Within r2SCAN, trigonal K2Pa(PO4)2 (space group P-3) is found to have an average K Bader charge of 0.89 e, an average Pa Bader charge of 2.83 e, an average P Bader charge of 3.87 e and an average O Bader charge of -1.54 e.
Within r²SCAN+U, monoclinic Mn4O(PO4)2 (space group P21/c) is found to have an average Mn Bader charge of 1.56 e, an average P Bader charge of 3.87 e and an average O Bader charge of -1.55 e.
hexagonal Sc3RhPtGa3Ge (space group P-6) was studied in r2SCAN, where its average Sc Bader charge equals 1.61 e, its average Rh Bader charge equals -1.41 e, its average Pt Bader charge equals -2.01 e, its average Ga Bader charge equals 0.04 e and its average Ge Bader charge equals -1.52 e.
Within r2SCAN, cubic Rb2InNpO6 (space group Fm-3m) is found to have an average Rb Bader charge of 0.85 e, an average In Bader charge of 2.00 e, an average Np Bader charge of 2.91 e and an average O Bader charge of -1.10 e.
tetragonal Zr2Ni2Bi (space group P4/mbm) was studied in r2SCAN, where its average Zr Bader charge equals 1.49 e, its average Ni Bader charge equals -1.13 e and its average Bi Bader charge equals -0.72 e.
monoclinic Ag5ZnAl6 (space group C2/m) was studied in r2SCAN, where its average Ag Bader charge equals -0.82 e, its average Zn Bader charge equals -0.38 e and its average Al Bader charge equals 0.75 e.
Within r2SCAN, tetragonal Mn2FePt (space group I-4m2) is found to have an average Mn Bader charge of 0.60 e, an average Fe Bader charge of 0.25 e and an average Pt Bader charge of -1.46 e.
Zr6Rh5Pt (space group Immm) was studied in r2SCAN, where its average Zr Bader charge equals 1.61 e, its average Rh Bader charge equals -1.54 e and its average Pt Bader charge equals -1.93 e.